Calculated properties

AlLa4Zn2 (space group No. 166)
functional: r2SCAN+SOC
volume of the conventional unit cell (hexagonal axes): 607.9 Å³
number of formula units Z: 3

Ag3Ca (space group No. 139)
functional: PET-MAD-S 1.6 (machine-learned potential)
volume of the conventional unit cell (8 atoms): 162.7 Å³

Ru4ScSi3 (space group No. 166)
functional: r2SCAN meta-GGA
volume of the conventional unit cell (hexagonal axes, 24 atoms): 315.1 Å³

In4SSe (space group C2/m)
functional: r2SCAN+rVV10
volume of the conventional unit cell: 308.8 Å³
number of atoms in the cell: 12

rock-salt HfN (space group No. 225)
functional: optB86b-vdW
volume of the conventional unit cell: 92.09 Å³
number of formula units Z: 4

BaIn2IrZn (space group No. 123)
functional: r2SCAN meta-GGA
volume of the conventional unit cell: 132.2 Å³
number of atoms in the cell: 5

CsK7 (space group No. 225)
functional: r2SCAN meta-GGA
volume of the conventional unit cell: 2617 Å³
number of formula units Z: 4

AgCuSe4Y2 (space group No. 6)
functional: GGA-PBEsol
volume of the conventional unit cell: 188.7 Å³
number of atoms in the cell: 8

NbMo (space group C2/m)
functional: r2SCAN meta-GGA
volume of the conventional unit cell (12 atoms): 200.6 Å³
volume per atom: 16.72 Å³

ordered In0.5Sc0.5N (space group No. 156)
functional: r2SCAN meta-GGA
volume of the conventional unit cell (16 atoms): 225.2 Å³

FeGaMnMo (space group No. 216)
functional: MACE-MPA-0 (machine-learned potential)
volume of the conventional unit cell (Z = 4): 209.1 Å³

Co4PtAl3 (space group P4mm)
functional: r2SCAN meta-GGA
volume of the conventional unit cell: 100.5 Å³
number of atoms in the cell: 8
volume per atom: 12.57 Å³

NiSb4SnTi10 (space group No. 97)
functional: r2SCAN meta-GGA
volume of the conventional unit cell: 570.2 Å³
number of atoms in the cell: 32

GaIn3O12Y4 (space group No. 2)
functional: GGA-PBEsol
volume of the conventional unit cell: 247.8 Å³
number of formula units Z: 1

Co2NbNiSi2 (space group No. 31)
functional: GGA-PBEsol
volume of the conventional unit cell: 144.4 Å³
number of atoms in the cell: 12

As3O9Sc (space group No. 9)
functional: r2SCAN meta-GGA
volume of the conventional unit cell (Z = 4): 767.0 Å³